Calculated properties

We ran r2SCAN+U+rVV10 on K3Cr2Cl9 (space group P63/m, no. 176) and found that its atomic volume is 25 Å³ per atom.
We ran DFT (r2SCAN) on BaMgAsBr (space group P4/nmm) and found that its atomic volume is 30 Å³ per atom.
We ran DFT (r2SCAN) on NpIrSn (space group Amm2, no. 38) and found that its atomic volume is 22 Å³ per atom.
We ran MACE-MPA-0 (machine-learned potential) on AuCuAgIn4 (space group P1, no. 1) and found that its atomic volume is 22 Å³ per atom.